Crystal	Symmetry	Method	γ_surf [J/m2]
hexagonal MnPtGa(101̄2) slab	P6₃/mmc	DFT (r2SCAN)	1.33